Calculated properties

Formula & Space group & Method & Formation energy [eV/atom] \\
\hline
CaSn$_2$S$_3$ & P-3m1, No. 164 & HSE06 & -0.98 \\
La$_5$RhS$_4$ & I4/mmm, No. 139 & r2SCAN+rVV10 & -2.09 \\